First-principles data

When orthorhombic In1 Sn1 [Pmmn] is calculated with r²SCAN, the cell volume (4 atoms) is 107.5 Å³ and the volume per atom is 26.87 Å³.

We ran GGA-PBEsol on rhombohedral Ni3 Pt2 [R$\bar{3}$m] and found that its volume of the unit cell (hexagonal axes, Z = 3) is 188.8 Å³ and its volume per atom is 12.58 Å³.

We ran r²SCAN on BeCd2S2Se [P3m1] and found that its conventional cell volume (6 atoms) is 135.9 Å³ and its volume per atom is 22.66 Å³.

When trigonal Hg5 Mg1 Se4 Te2 [P3m1] is calculated with HISS, the volume of the conventional unit cell (Z = 1) is 364.3 Å³.

We ran r²SCAN on monoclinic Au2 Mo1 O6 Pt1 [P2/c] and found that its unit cell volume (Z = 2) is 296.0 Å³ and its volume per atom is 14.80 Å³.

We ran r²SCAN on monoclinic Al1 Bi1 S3 [P2$_{1}$/m] and found that its unit cell volume (Z = 2) is 237.5 Å³.

We ran r2SCAN+U on cubic Hf1 Mn7 O12 [Pa$\bar{3}$] and found that its conventional cell volume is 892.8 Å³, its number of atoms in the cell is 80 and its volume per atom is 11.16 Å³.

We ran r²SCAN on orthorhombic ordered Na$_{2.5}$Li$_{0.5}$BiO$_{4}$ [Cmmm] and found that its cell volume V is 403.8 Å³ and its number of atoms in the cell is 32.